Calculated properties

ScBO₃ (R-3c, #167) was studied in a learned potential, quasi-harmonic to first order, at constant pressure, without any electrons' part, on a structure that the potential relaxed and DFT didn't, where its heat capacity at constant pressure at 300 K by a learned potential equals 77.5 J/(mol K).

Hf6C5 (C2/m) was studied in a learned potential, quasi-harmonic to first order, at constant pressure, without any electrons' part, on a structure that the potential relaxed and DFT didn't, where its heat capacity at constant pressure at 300 K by a learned potential equals 213 J/(mol K).